{"compound": "Cd2Au3AsO6", "space_group": "#12", "method": "r²SCAN", "cell volume V (Z = 2) [Å³]": 338.0}
{"compound": "silica (SiO2)", "space_group": "#9", "method": "GGA-PBEsol", "cell volume V [Å³]": 372.2, "number of atoms in the cell": 24}
{"compound": "cobalt titanium tantalum oxide (CoTi3TaO10)", "space_group": "#2", "method": "r2SCAN+U", "cell volume V [Å³]": 351.9, "number of formula units Z": 2}
{"compound": "K2Sn2O3", "space_group": "R-3m", "method": "DFT-LDA", "cell volume V (hexagonal axes) [Å³]": 417.7, "number of atoms in the cell": 21, "volume per atom [Å³]": 19.89}
{"compound": "KTaB2O6", "space_group": "#148", "method": "r²SCAN", "cell volume V (hexagonal axes, Z = 3) [Å³]": 375.9}
{"compound": "CaHOBr", "space_group": "#186", "method": "r²SCAN", "cell volume V (8 atoms) [Å³]": 139.0}
{"compound": "beryllium tin zinc telluride (BeSn2ZnTe4)", "space_group": "#12", "method": "MACE-MPA-0 (machine-learned potential)", "cell volume V [Å³]": 424.9, "number of formula units Z": 2}
{"compound": "Sb2ScAlO6", "space_group": "R3m", "method": "GGA-PBEsol", "cell volume V (hexagonal axes, 30 atoms) [Å³]": 384.4, "volume per atom [Å³]": 12.81}
{"compound": "HfZrS4", "space_group": "I-4m2", "method": "r²SCAN", "cell volume V [Å³]": 285.0, "number of atoms in the cell": 12}
{"compound": "Ir3NiGe2Si2", "space_group": "#42", "method": "SevenNet-0 (machine-learned potential)", "cell volume V (32 atoms) [Å³]": 457.3}
{"compound": "germanium dioxide (GeO2)", "space_group": "#141", "method": "PET-OMAD-S+D3(BJ) (machine-learned potential)", "cell volume V (Z = 4) [Å³]": 124.2, "volume per atom [Å³]": 10.35}
{"compound": "Na4Ni3InO8", "space_group": "C2/m", "method": "r²SCAN", "cell volume V [Å³]": 333.8, "number of atoms in the cell": 32}
{"compound": "AgRuO5P", "space_group": "#15", "method": "HSE06+D3", "cell volume V (Z = 4) [Å³]": 363.8}
{"compound": "scandium hafnium arsenide (Sc3Hf5As8)", "space_group": "#166", "method": "r²SCAN", "cell volume V (hexagonal axes) [Å³]": 955.2, "number of atoms in the cell": 48}
{"compound": "TiSSe", "space_group": "P21/m", "method": "DFT-LDA", "cell volume V (Z = 2) [Å³]": 112.8}
{"compound": "cadmium magnesium sulfide (CdMgS2)", "space_group": "#122", "method": "r²SCAN", "cell volume V (16 atoms) [Å³]": 382.9}
{"compound": "vacancy-ordered double perovskite Cs2TeBr6", "space_group": "Fm-3m", "method": "GGA-PBEsol", "cell volume V [Å³]": 1284, "number of formula units Z": 4}
{"compound": "iron cobalt nickel nitride (FeCo2NiN)", "space_group": "#123", "method": "SevenNet-0 (machine-learned potential)", "cell volume V [Å³]": 51.79, "number of formula units Z": 1}
{"compound": "CsBSe3", "space_group": "#14", "method": "GGA-PBE", "cell volume V [Å³]": 618.5, "number of atoms in the cell": 20}
{"compound": "intermetallic CaYPt4In2", "space_group": "#187", "method": "r²SCAN", "cell volume V [Å³]": 162.2, "number of atoms in the cell": 8, "volume per atom [Å³]": 20.28}
{"compound": "barium titanium sulfide (BaTiS3)", "space_group": "#12", "method": "HSE", "cell volume V (Z = 4) [Å³]": 468.6, "volume per atom [Å³]": 23.43}
{"compound": "Fe2CoPt2Ir3", "space_group": "Pmm2", "method": "PET-OMat-S (machine-learned potential)", "cell volume V [Å³]": 109.6, "number of formula units Z": 1, "volume per atom [Å³]": 13.70}
{"compound": "MgNbPd6", "space_group": "P4/mmm", "method": "HSE", "cell volume V [Å³]": 121.6, "number of formula units Z": 1}
{"compound": "Al2InPAs2", "space_group": "#119", "method": "SevenNet-0 (machine-learned potential)", "cell volume V [Å³]": 291.8, "number of formula units Z": 2, "volume per atom [Å³]": 24.32}